Crystal, Symmetry, Method, Result
SSbY3, No. 62, r2SCAN+rVV10, "plasma frequency ωp 2.00 eV; root mean square (RMS) electron velocity on the Fermi surface 3.13 ×10⁵ m/s; product of resistivity and mean free path 40.7 ×10⁻¹⁶ Ω m²; ωp,min 1.19 eV; largest principal value of ωp 2.50 eV; electrical resistivity times electron mean free path (ρ·λ) for transport along the best axis 25.8 ×10⁻¹⁶ Ω m²"
CaCu10Y, No. 47, r2SCAN meta-GGA, "plasma frequency ωp 5.51 eV; root mean square (RMS) electron velocity on the Fermi surface 5.95 ×10⁵ m/s; product of resistivity and mean free path 10.9 ×10⁻¹⁶ Ω m²; ωp,min 4.08 eV; largest principal value of ωp 7.16 eV; electrical resistivity times electron mean free path (ρ·λ) for transport along the best axis 7.00 ×10⁻¹⁶ Ω m²"
GaHfRu2, No. 225, r2SCAN meta-GGA, plasma frequency ωp 4.59 eV; root mean square (RMS) electron velocity on the Fermi surface 3.71 ×10⁵ m/s; product of resistivity and mean free path 9.13 ×10⁻¹⁶ Ω m²
Mo5Rh6V, No. 71, r2SCAN meta-GGA, "plasma frequency ωp 6.76 eV; root mean square (RMS) electron velocity on the Fermi surface 6.53 ×10⁵ m/s; product of resistivity and mean free path 7.43 ×10⁻¹⁶ Ω m²; ωp,min 6.52 eV; largest principal value of ωp 7.10 eV; electrical resistivity times electron mean free path (ρ·λ) for transport along the best axis 6.72 ×10⁻¹⁶ Ω m²"